DFT results

Q: What does r²SCAN give for Ba3Rh2Ga9 (Immm)?
A: The interband imaginary permittivity ε″ at 0.5 eV is 43, the interband imaginary permittivity ε″ at 0.75 eV is 38, the interband imaginary permittivity ε″ at 1 eV is 33, the interband imaginary permittivity ε″ at 1.25 eV is 30, the interband imaginary permittivity ε″ at 1.5 eV is 24 and the interband imaginary permittivity ε″ at 2 eV is 18.

Q: What does r2SCAN+rVV10 give for the Au(100) [Fm-3m]/CsAu(110) [Pm-3m] interface, fit 2?
A: The closest atomic contact across the interface is 2.81 Å and the interface dipole is 2.75 eV.

Task: estimate the PET-OMAD-S (machine-learned potential) result for monoclinic Sn5Se3Te2 (C2/m).
Answer: bulk elastic modulus 48 GPa

Task: estimate the r²SCAN result for monoclinic AlCu2Sr2 (C2/c).
Answer: worst-axis ρ0λ 37.0 ×10⁻¹⁶ Ω m²

Q: What does r2SCAN+rVV10 with HSE06 band edges give for Fm-3m TbTe(100) on F-43m InAs(100) (remark: this method failed a lab check: a barrier's change between two metals on one substrate; 4f levels left out)?
A: The Ec − EF at the interface is -0.714 eV and the EF − Ev at the interface is 1.00 eV.

Q: What does r2SCAN + SOC give for electrons in monoclinic TiNa2OS2 (P2_1/c) (remark: The electrons are so heavy that they may hop rather than move in bands, which the calculation assumes)?
A: The absolute Seebeck coefficient S(T = 900 K) at doping level N = 1e+18 cm⁻³ is -845 uV/K, the absolute Seebeck coefficient S(T = 900 K) at doping level N = 1e+19 cm⁻³ is -646 uV/K, the absolute Seebeck coefficient S(T = 900 K) at doping level N = 1e+20 cm⁻³ is -448 uV/K and the absolute Seebeck coefficient S(T = 900 K) at doping level N = 1e+21 cm⁻³ is -248 uV/K.

Task: estimate the r²SCAN result for cubic PtCoV6 (Pm-3).
Answer: vanadium electric field gradient (Vzz) 1.99 ×10²¹ V/m², (Vxx − Vyy)/Vzz at the V site 0.29, magnitude of the V quadrupole coupling constant 2.50 MHz, max. NQR freq. (V) 0.530 MHz, cobalt electric field gradient (Vzz) 0.00 ×10²¹ V/m² and platinum electric field gradient (Vzz) 0.00 ×10²¹ V/m²

Task: estimate the r²SCAN result for ErSF (P4/nmm) (at 600 K).
Answer: a-axis lattice thermal conductivity 2.7 W/m-K, lattice contribution to the b-axis thermal conductivity 2.7 W/m-K and c-axis lattice thermal conductivity 2.1 W/m-K

Task: estimate the r2SCAN+rVV10 result for monoclinic C7H4ONBr (P2_1).
Answer: electron effective mass 8.90 m_e

Q: What does RPA@r2SCAN give for cubic InBr (Fm-3m) (remark: doubtful: it includes the strain energy of another functional's geometry)?
A: The ΔEf is -0.80 eV per atom.
Experimentally, InBr (Cmcm) has a formation enthalpy of -41.9 kcal/mol (298 K).

Task: estimate the PET-OMat-S (machine-learned potential) result for Pt10GaSn (P-1).
Answer: GH 26.96 GPa, Young's modulus E in the Hill approximation 77.63 GPa, frequency of the highest optical mode at Γ in the computed cell 177.1 cm^-1, ΔE_mix vs. C2/m Pt5Sn and C2/m Pt5Ga 4.629 meV per atom, Poisson's ratio (Voigt–Reuss–Hill average) 0.440 and longitudinal wave speed cL in a polycrystal 3.671 km s⁻¹

Q: What does r2SCAN+rVV10 give for tetragonal AuPdRb5O2 (P4/mmm)?
A: The wavelength at the reflectance minimum is 580 nm and the dip reflectance is 7 %.

Task: estimate the r2SCAN+rVV10 with HSE06 band edges result for the point defect Th_i in tetragonal ThNBr (P4/nmm) (defect formation energy minimized over growth conditions).
Answer: formation energy E_f of the defect with charge -2 for a Fermi level at the top of the valence band 13.68 eV

Q: What does r²SCAN give for β-PrZnPO (R-3m)?
A: The mh* (ab plane) is 0.35 m_e and the c-axis hole mass mh,c is 4.4 m_e.

Task: estimate the r²SCAN result for tetragonal Pt9Mn2Sc (P4/mmm).
Answer: scandium electric field gradient (Vzz) -0.15 ×10²¹ V/m², (Vxx − Vyy)/Vzz at the Sc site 0.00, magnitude of the Sc quadrupole coupling constant 0.788 MHz and max. NQR freq. (Sc) 0.169 MHz

Task: estimate the r2SCAN+D3(BJ) result for trigonal ZrP2O6Cl2 (P-3m1).
Answer: ΔEf -2.56 eV per atom

Q: What does r²SCAN give for the (0001) surface of FeCo2Ni2 (R-3m) (10.1 Å film)?
A: The average nearest-neighbor distance ⟨dNN⟩ is 2.452 Å, the geometric slab thickness excluding atomic radii is 8.115 Å and the minimum atomic pair distance r_min is 2.445 Å.

Task: estimate the r²SCAN result for monoclinic CaAgSe2O6 (C2/c).
Answer: Ag 4d orbital occupancy per atom 9.4, band center ε_4d − E_VBM of occupied Ag states -3.41 eV, Se 4p orbital occupancy per atom 2.1, band center ε_4p − E_VBM of occupied Se states -5.20 eV, O 2p orbital occupancy per atom 4.9 and band center ε_2p − E_VBM of occupied O states -3.07 eV

Q: What does r2SCAN+rVV10 give for monoclinic GdNa3Br6 (P2_1/c)?
A: The rms displacement of Br along the a axis at 298 K is 0.174 Å, the rms displacement u_rms of Br along [010] at T = 298 K is 0.164 Å and the √⟨u_c²⟩ of Br at 298 K is 0.181 Å.

Task: estimate the HSE result for Ir3Ge (Pm-3m) (on the lattice of Ni3Ge).
Answer: second-order elastic constant C44 447.6 GPa, Poisson's ratio (Voigt–Reuss–Hill average) 0.364, longitudinal wave speed cL in a polycrystal 7.291 km s⁻¹, aggregate shear-wave velocity VS 3.372 km s⁻¹ and θD from the mean sound velocity 508.6 K

Task: estimate the r²SCAN result for x-Ca2SiO4.
Answer: rms atomic displacement of calcium per Cartesian direction at 0 K 0.050 Å, rms atomic displacement of silicon per Cartesian direction at 0 K 0.043 Å and rms atomic displacement of oxygen per Cartesian direction at 0 K 0.061 Å

Task: estimate the r²SCAN result for tetragonal SnSc4Se3 (I4/mmm).
Answer: ⟨ε2^inter⟩ (800–2500 nm) 7.3

Task: estimate the r²SCAN result for monoclinic CeNaSiS4 (P2_1/m).
Answer: average volume per atom 23.6 A^3/atom

Q: What does r2SCAN+rVV10 give for orthorhombic NiGeS3 (Amm2)?
A: The nickel electric field gradient (Vzz) is -15.1 ×10²¹ V/m², the (Vxx − Vyy)/Vzz at the Ni site is 0.02, the magnitude of the Ni quadrupole coupling constant is 59.0 MHz, the max. NQR freq. (Ni) is 29.5 MHz, the germanium electric field gradient (Vzz) is -1.45 ×10²¹ V/m² and the (Vxx − Vyy)/Vzz at the Ge site is 0.61.

Task: estimate the r2SCAN+rVV10 result for amorphous C56H44 at 2.308 g/cm³ (remark: a learned potential made the glass; the glass is under strong stress; this method failed its lab check; its conductivities tend to be low).
Answer: kAF (T = 300 K) 1.38 W/m-K and thermal diffusivity D at T = 300 K 0.695 mm²/s

Task: estimate the LC-ωPBE result for tetragonal HgZnCuBSe4 (I-4).
Answer: calculated minimum vertical band gap 5.837 eV

Q: What does LDA (VWN) give for cubic ZrPbS3 (Pm-3m) (remark: doubtful)?
A: The hole effective mass mh* harmonically averaged over directions is 0.774 m_e.

Task: estimate the GGA-PBEsol result for rhombohedral Zn4Cd2MgTe7 (R3m) (+1.5% (0001) biaxial strain).
Answer: calculated band-gap energy 0.82 eV

Task: estimate the HSE result for Cu2SiTe3 (Cmc21).
Answer: calculated band-gap energy 0.87 eV

Task: estimate the r2SCAN+rVV10 and r2SCAN result for monoclinic SnAg2BaSe2S2 (C2).
Answer: most intense Raman peak 220 cm^-1, area % of the strongest Raman peak 27, Raman efficiency (strongest line) 3600 ×10⁻⁹ per cm per sr, total Raman scattering efficiency 13000 ×10⁻⁹ per cm per sr and mean optical dielectric constant 6.66

Task: estimate the r²SCAN result for cubic Sn6Cu23 (Fm-3m).
Answer: ΔEf 0.06 eV per atom

Q: What does LDA give for monoclinic BiPb6Ca3Sb2 (C2/m)?
A: The DOS within ~0.4 eV of EF is 0.526 states/eV per atom.